{"compound": "InEr3N", "space_group": "#221", "method": "PBE", "cell volume V (Z = 1) [Å³]": 107.8}